DFT results

Ni₅(PO₄)₂(P₂O₇)₂ (P2₁/c); r2SCAN+U; elastic constant (C11) 145 GPa; elastic constant (C12) 42.9 GPa; elastic constant (C13) 40.0 GPa; elastic constant (C22) 93.9 GPa; elastic constant (C23) 31.7 GPa; elastic constant (C33) 120 GPa
KBiCu₂S₃ (P-1); r²SCAN; elastic constant (C44) 12.3 GPa; elastic constant (C55) 22.7 GPa; elastic constant (C66) 15.9 GPa; elastic constant (C14) -1.4 GPa; elastic constant (C15) -4.2 GPa; elastic constant (C16) -7.2 GPa
Zr₂Pd₄Pt₃ (C2/m); r²SCAN; elastic constant (C11) 277 GPa; elastic constant (C12) 162 GPa; elastic constant (C13) 146 GPa; elastic constant (C22) 266 GPa; elastic constant (C23) 174 GPa; elastic constant (C33) 301 GPa
La₂Pt₄Zn₃Ga (P-4m2); r²SCAN; elastic constant (C11) 146 GPa; elastic constant (C12) 98.4 GPa; elastic constant (C13) 115 GPa; elastic constant (C33) 161 GPa; elastic constant (C44) 31.9 GPa; elastic constant (C66) 14.7 GPa
Hf₄MoAl₃ (P4/mmm); r²SCAN (remark: elastically unstable); elastic constant (C11) 131 GPa; elastic constant (C12) 155 GPa; elastic constant (C13) 106 GPa; elastic constant (C33) 176 GPa; elastic constant (C44) 66.4 GPa; elastic constant (C66) 68.8 GPa
Y12Cu6Ga (Im-3); r²SCAN; elastic constant (C11) 93.0 GPa; elastic constant (C12) 41.1 GPa; elastic constant (C44) 31.2 GPa
Ti₁₃S₂₄ (P-1); r²SCAN; elastic constant (C24) 20.3 GPa; elastic constant (C25) -3.1 GPa; elastic constant (C26) -20.8 GPa; elastic constant (C34) 17.6 GPa; elastic constant (C35) 25.5 GPa; elastic constant (C36) 2.2 GPa
ZrCr₅P₃ (P2₁/m); r²SCAN; elastic constant (C11) 239 GPa; elastic constant (C12) 87.4 GPa; elastic constant (C13) 58.8 GPa; elastic constant (C22) 228 GPa; elastic constant (C23) 86.9 GPa; elastic constant (C33) 303 GPa
SrCoF₄ (I4₁/a); r2SCAN+U (remark: elastically unstable); elastic constant (C16) 30.1 GPa
Sn₂O(CN₂) (Pccn); r²SCAN; elastic constant (C11) 26.9 GPa; elastic constant (C12) 19.7 GPa; elastic constant (C13) 6.7 GPa; elastic constant (C22) 77.6 GPa; elastic constant (C23) 12.9 GPa; elastic constant (C33) 82.8 GPa
C10H9Mo2N3O8 (P-1); r2SCAN+rVV10; elastic constant (C24) -3.5 GPa; elastic constant (C25) 1.9 GPa; elastic constant (C26) -0.2 GPa; elastic constant (C34) -5.9 GPa; elastic constant (C35) -6.7 GPa; elastic constant (C36) -3.3 GPa
Sc₃Hf₄TaN₈ (R-3m); r²SCAN; elastic constant (C11) 499 GPa; elastic constant (C12) 133 GPa; elastic constant (C13) 154 GPa; elastic constant (C33) 473 GPa; elastic constant (C44) 199 GPa; elastic constant (C14) -27.1 GPa
CsRe(H₃PO₄)(HPO₄)₂ (P-1); r²SCAN; elastic constant (C44) 14.0 GPa; elastic constant (C55) 12.0 GPa; elastic constant (C66) 8.4 GPa; elastic constant (C14) -1.9 GPa; elastic constant (C15) 0.1 GPa; elastic constant (C16) -5.0 GPa
CoCr₂Se₃S (Cm); r²SCAN; elastic constant (C46) 2.7 GPa
CrMoF₅ (P2₁/c); r2SCAN+U; elastic constant (C44) 23.9 GPa; elastic constant (C55) 12.0 GPa; elastic constant (C66) 57.7 GPa; elastic constant (C15) 11.6 GPa; elastic constant (C25) 6.6 GPa; elastic constant (C35) 4.5 GPa
olivine-type Mg₂SnSe₄; r2SCAN+rVV10; elastic constant (C44) 20.7 GPa; elastic constant (C55) 20.1 GPa; elastic constant (C66) 21.9 GPa